We ran r²SCAN on Li$_5$P$_3$Zn$_2$ in P3m1, #156 and found that its atomic volume is 14.5 A^3/atom.